[r2SCAN+rVV10] K2OsCOBr5 (Pnma), (001) surface, ending in O over Br, C, Br, Br and 2 K: outward relaxation of surface O atoms relative to the slab center = 0.09 Å
[r²SCAN] MgPd2Cu (Fm-3m), (111) surface, ending in half a plane of Mg over Pd: outward relaxation of surface Mg atoms relative to the slab center = -0.12 Å
[r²SCAN] (01-12) Sr3Ag2 surface (R-3, No. 148), top layer half a plane of Sr, then Sr and Ag: outward relaxation of surface Sr atoms relative to the slab center = 0.06 Å
[r²SCAN] hexagonal NiSe (P63/mmc), (10-10) surface, ending in Se over 2 Ni: outward relaxation of surface Se atoms relative to the slab center = -0.04 Å
[r²SCAN] (10-14) TiTaC2 surface (R-3m, No. 166), top layer TiTaC2, then TiTaC2: outward relaxation of surface C atoms relative to the slab center = 0.04 Å, outward relaxation of surface Ti atoms relative to the slab center = -0.10 Å, outward relaxation of surface Ta atoms relative to the slab center = -0.11 Å